DFT results

| compound | symmetry | functional | remark | magnetic moment [μB per formula unit] |
|---|---|---|---|---|
| NbBrCl | F-43m | HSE06+D3 | - | 0.00 |
| cubic CoPt3Al4 | Im-3m | r²SCAN | - | 1.62 |
| rhombohedral Li2MgIrGe | R3m | r²SCAN | - | 0.00 |
| tetragonal K2TiFCl4 | P4/mmm | PBEsol | other calculations of this phase find no net moment | 1.00 |
| hexagonal Zr5AlSb3 | P6_3/mcm | r²SCAN | - | 0.00 |
| tetragonal Sc2ZrSi2 | P4/mbm | r²SCAN | - | 0.00 |
| monoclinic KFeO2 | Cc | r²SCAN+U | - | 0.00 |
| TiBr2 | P-3m1 | r²SCANh | - | 0.00 |